## NbOF$_{3}$ (niobium oxide trifluoride) (Cmcm)
HSE results
calculated monolayer band gap: 4.16 eV

## Bi2 Ge2 Te5 (P-3m1)
HSE results
calculated monolayer band gap: 0.70 eV

## MgC$_{2}$S$_{2}$O$_{6}$F$_{6}$ (Mg(OTf)2) (R-3)
HSE results
calculated monolayer band gap: 8.73 eV

## Mn1 Se3 Ti1 (P2$_{1}$/m)
r²SCAN+rVV10 results
calculated monolayer band gap: 0.51 eV
calculated minimum vertical band gap of the free-standing layer: 0.51 eV

## Eu1 H2 I2 Sr1 (P4mm)
HSE results
calculated monolayer band gap: 3.04 eV

## CuClF (Pmmn)
HSE results
calculated monolayer band gap: 3.40 eV

## Cl2 Pt1 S2 (C2/m)
r²SCAN+rVV10 results
calculated monolayer band gap: 0.90 eV
calculated minimum vertical band gap of the free-standing layer: 0.92 eV
calculated E$_{g}$ (monolayer, with SOC): 0.93 eV

## HgC$_{4}$N$_{2}$H$_{4}$Cl$_{2}$ (C2/m)
r²SCAN+rVV10 results
calculated monolayer band gap: 2.56 eV
calculated minimum vertical band gap of the free-standing layer: 2.62 eV
calculated E$_{g}$ (monolayer, with SOC): 2.52 eV

## Br2 S2 Th1 (C2/m)
HSE results
calculated monolayer band gap: 3.34 eV

## GeSe (germanium(II) selenide) (Cmcm)
r²SCAN+rVV10 results
calculated monolayer band gap: 1.01 eV

## Eu1 I6 U1 (C2/c)
r²SCAN+rVV10 results
calculated monolayer band gap: 0.12 eV
calculated smallest monolayer direct gap within a single spin channel: 0.12 eV
calculated E$_{g}$ (monolayer, with SOC): 0.08 eV

## Au1 Bi1 O3 (Pnma)
HSE results
calculated monolayer band gap: 2.25 eV

## Br8 Ca1 Mn3 (R-3m)
r²SCAN+U+rVV10 results
calculated monolayer band gap: 3.78 eV
calculated smallest monolayer direct gap within a single spin channel: 4.33 eV

## Br1 Cl1 H1 Y1 (R3m)
HSE results
calculated monolayer band gap: 5.32 eV

## Mg2VBr6 (P-31m)
HSE results
calculated monolayer band gap: 4.52 eV

## As1 P1 (R-3m)
HSE results
calculated monolayer band gap: 2.54 eV

## ordered Hf$_{0.5}$Zr$_{0.5}$S$_{3}$ (Pm)
HSE results
calculated monolayer band gap: 1.98 eV

## LaBrClF (R3m)
r²SCAN+rVV10 results
calculated monolayer band gap: 4.55 eV
calculated minimum vertical band gap of the free-standing layer: 4.61 eV

## Ag1 F12 Os2 (P-1)
r²SCAN+rVV10 results
calculated monolayer band gap: 0.00 eV
calculated monolayer band gap in one spin channel: 2.59 eV

## Cr1 Cs1 F6 H2 (C2/c)
HSE results
calculated monolayer band gap: 5.41 eV

## TeSO5 (P-1)
r²SCAN+rVV10 results
calculated monolayer band gap: 3.83 eV
calculated E$_{g}$ (monolayer, with SOC): 3.62 eV